rhombohedral Ba2SrPoO6 (R-3, #148); DFT-r2SCAN; volume per atom 16.9 A^3/atom